Computed values

With r²SCAN+rVV10, we obtain for Mg6Sb5 [R-3c, #167] a D(E_F) with spin-orbit interaction of 0.53 per eV per atom. With r2SCAN, we obtain for Zr2AlSn [P21/m, #11] a D(E_F) with spin-orbit interaction of 0.46 per eV per atom. With r2SCAN, we obtain for Sc3Hf [Imm2, #44] a D(E_F) with spin-orbit interaction of 0.97 per eV per atom and a spin-orbit-corrected cohesive energy E_coh of 4.48 eV per atom. With r2SCAN, we obtain for MoRh2Pt2 [C2/m, #12] a D(E_F) with spin-orbit interaction of 1.05 per eV per atom.